First-principles data

Compound, Space group, Functional, Result
Na2Pb3Br8, C2/m, r2SCAN+rVV10, electron effective mass along the b axis 0.36 m₀; electron effective mass at 3° from the c axis 0.44 m₀; electron effective mass m* along a direction tilted 3° from the reciprocal axis a* 1.7 m₀
Chevrel-phase Mo₃Te₄, -, r2SCAN meta-GGA, dω/dP of the highest-frequency phonon 2.1 cm-1/GPa; Grüneisen constant of the highest-frequency vibration 0.29; lowest mode Grüneisen constant from 50 cm-1 upwards -0.06; B0 36 GPa